Calculated properties

[r2SCANh] PdSb32O47 in P1, triclinic: unit-cell volume = 1384 Å³, number of formula units Z = 1
[DFT (r2SCAN)] ScHf2Zr4Ti in P4/mmm, tetragonal: unit-cell volume (Z = 1) = 178.9 Å³